[r2SCAN+rVV10] Pm-3m BaZrO3(100) on Pm-3m RuAl(100) (remark: it rests on a soft mode; this method missed its lab check): out-of-plane static dielectric constant of the film = 49.0
[r2SCAN+rVV10] fluorite-type NiSi2(110) covered by orthorhombic CaZrO3(010) (remark: it rests on a soft mode; this method missed its lab check): out-of-plane static dielectric constant of the film = 47.3
[r2SCAN+rVV10] δ-NbN(100) covered by cubic LaAlO3(110) (remark: this method missed its lab check): out-of-plane static dielectric constant of the film = 29.6
[r2SCAN+rVV10] cubic Ir(111) covered by monoclinic Nb2O5(100) (remark: it rests on a soft mode; this method missed its lab check): out-of-plane static dielectric constant of the film = 39.8
[r2SCAN+rVV10] fcc Cu(111) covered by hexagonal BN(0001) (remark: this method missed its lab check): out-of-plane static dielectric constant of the film = 3.26